Computed values

PET-OMat-S+D3(BJ) (machine-learned potential) gives Sc2GaIn3N6 (Cm) a unit-cell volume of 282.2 Å³ and a number of formula units Z of 2.

PET-MAD-S 1.6 (machine-learned potential) gives NbLaBa2O6 (C2/m) a unit-cell volume of 323.2 Å³ and a number of formula units Z of 2.

r²SCAN predicts that BaBe5P4 (P-1) has a unit-cell volume (Z = 2) of 311.2 Å³.

r²SCAN predicts that Y2PdAg (P4/mmm) has a unit-cell volume of 90.46 Å³ and a number of atoms in the cell of 4.

r2SCAN+rVV10 gives Ru2PtTi (P21/m) a unit-cell volume (Z = 2) of 113.9 Å³ and a volume per atom of 14.24 Å³.

r2SCAN+rVV10 gives CuBiTe2 (Pnma) a unit-cell volume (Z = 4) of 474.7 Å³.

r2SCAN+rVV10 gives RbNa5Bi2 (Immm) a unit-cell volume of 614.2 Å³, a number of atoms in the cell of 16 and a volume per atom of 38.39 Å³.

GGA-PBEsol predicts that Co4ZrSc (F-43m) has a unit-cell volume (Z = 4) of 310.3 Å³.

r²SCAN predicts that SnCaS2 (R-3m) has a unit-cell volume (hexagonal axes, 12 atoms) of 291.1 Å³ and a volume per atom of 24.26 Å³.

r²SCAN predicts that VTaCN (P31m) has a unit-cell volume of 127.9 Å³ and a number of formula units Z of 3.

AM05 predicts that PtBaTl2O4 (I-4m2) has a unit-cell volume (16 atoms) of 283.7 Å³ and a volume per atom of 17.73 Å³.

rigid-ion Morse (force field) gives MgGeO3 (R32) a unit-cell volume (hexagonal axes) of 293.8 Å³ and a number of formula units Z of 6.

r²SCAN gives La2IrGa7 (P-4m2) a unit-cell volume (10 atoms) of 197.3 Å³ and a volume per atom of 19.73 Å³.

r²SCAN gives Au2Na2SeS (Amm2) a unit-cell volume (12 atoms) of 290.6 Å³.

PET-MAD-S 1.6 (machine-learned potential) gives SnPbCs2Br4Cl2 (I4/mmm) a unit-cell volume (20 atoms) of 778.3 Å³.

r²SCAN predicts that SrBaNaO6I (F-43m) has a unit-cell volume of 557.9 Å³, a number of atoms in the cell of 40 and a volume per atom of 13.95 Å³.

PET-OMat-S (machine-learned potential) predicts that FeTa5 (C2/m) has a unit-cell volume of 203.9 Å³ and a number of atoms in the cell of 12.

HSE predicts that NbTaSc2O8 (P2) has a unit-cell volume of 139.1 Å³ and a number of atoms in the cell of 12.

r²SCAN gives Y15IrSi16 (Cmm2) a unit-cell volume of 1362 Å³ and a number of formula units Z of 2.

vdW-DF3-opt2 gives C18H10Te2 (P21/c) a unit-cell volume of 670.3 Å³ and a number of atoms in the cell of 60.

PET-OMat-S (machine-learned potential) gives PtTa2 (I4/mmm) a unit-cell volume of 102.7 Å³ and a number of formula units Z of 2.

r²SCAN predicts that Sc6CP2S3 (C2/m) has a unit-cell volume of 416.6 Å³ and a number of atoms in the cell of 24.

r2SCAN+U gives FeMn2LiO6 (R3) a unit-cell volume (hexagonal axes) of 276.9 Å³ and a number of formula units Z of 3.

GGA-PBEsol predicts that galena (PbS) (Fm-3m) has a unit-cell volume (8 atoms) of 205.7 Å³.

rev-vdW-DF2 gives LuF3 (P-3m1) a unit-cell volume of 55.80 Å³ and a number of atoms in the cell of 4.

GGA-PBEsol predicts that body-centered cubic Zr has a unit-cell volume (2 atoms) of 43.40 Å³ and a volume per atom of 21.70 Å³.

GGA-PBE predicts that alpha-cristobalite GeO2 has a unit-cell volume (Z = 4) of 189.4 Å³ and a volume per atom of 15.78 Å³.

r²SCAN predicts that MnNa2Cl4 (Pbam) has a unit-cell volume of 314.6 Å³ and a number of atoms in the cell of 14.

r²SCAN gives Sn3CrInZn7ON11 (Pmn21) a unit-cell volume of 614.9 Å³ and a number of formula units Z of 2.

GGA-PBE predicts that Hf2Co3GeSi3 (Amm2) has a unit-cell volume (Z = 2) of 255.2 Å³.

r²SCAN predicts that Bi2Rh5Mg2Y (R-3m) has a unit-cell volume (hexagonal axes) of 527.7 Å³ and a number of formula units Z of 3.

DFT-LDA predicts that CaC2-type LuC2 (I4/mmm) has a unit-cell volume (Z = 2) of 71.64 Å³.